Formula	Symmetry	System	Functional	ΔHf [eV atom⁻¹]
Ba2CuO5B	C2/m, monoclinic	-	r2SCAN meta-GGA	-2.35
SrAg2SeTe	P3m1	-	HSE06 hybrid DFT	-0.96
C15 V2Ta	Fd-3m, cubic	-	r2SCAN meta-GGA	-0.12
Sn2Mg2SbPAs2	P1, triclinic	1/1 superlattice	r2SCAN meta-GGA	-0.35